Q: What does DFT (r2SCAN) give for NbGeO$_{4}$ (Cmmm, no. 65)?
A: The longest distance from Nb to its first shell of neighbours is 2.056 Å.